DFT results

## Pu₂La₂O₇ [Fd3̄m]
r²SCAN results
magnetization: 0.54 T

## Ruddlesden–Popper Sn₂Ba₃O₇, n-type carriers
HSE06+SOC results
thermopower S with 1e+18 carriers/cm³ at 300 K: -368 μV/K
thermopower S with 1e+19 carriers/cm³ at 300 K: -182 μV/K
thermopower S with 1e+20 carriers/cm³ at 300 K: -56 μV/K